DFT results

Crystal & Space group & Method & Result \\
\hline
NbV5 & Cmmm & HSE06 hybrid DFT & volume of the unit cell 167.3 Å³; number of formula units Z 2 \\
P4SeTe5 & C2/m, monoclinic & PET-OMat-S (machine-learned potential) & cell volume (20 atoms) 526.1 Å³; volume per atom 26.31 Å³ \\
SnZnSSe & P-6m2 & rev-vdW-DF2 & cell volume (8 atoms) 238.0 Å³; volume per atom 29.75 Å³ \\
In4Ni2Lu5 & Pbam, orthorhombic & r2SCAN meta-GGA & unit cell volume (Z = 2) 479.2 Å³ \\
NpCa2Rb2O6 & C2/m, monoclinic & r²SCAN+U & unit-cell volume (Z = 2) 401.9 Å³ \\
Mo2SbSe2 & P21/m & r2SCAN meta-GGA & unit cell volume 202.9 Å³; number of formula units Z 2 \\
NaCl-type plutonium monosulfide & - & rVV10 & unit-cell volume (8 atoms) 183.6 Å³; volume per atom 22.95 Å³ \\
RuNiLaGe2 & I-4m2, tetragonal & HSE12 & cell volume V (10 atoms) 178.1 Å³; volume per atom 17.81 Å³ \\
Mg2Ge3O8 & C2/m & r2SCAN meta-GGA & volume of the conventional unit cell (26 atoms) 269.4 Å³ \\
ZnAgSr2 & P4/mmm, tetragonal & SG4 & unit-cell volume (Z = 1) 114.5 Å³ \\
Pb2Ge2C & Cm, monoclinic & r2SCAN meta-GGA & conventional cell volume 487.4 Å³; number of formula units Z 4 \\
In2AlN3 & I-4m2 & SCAN & cell volume (12 atoms) 163.3 Å³ \\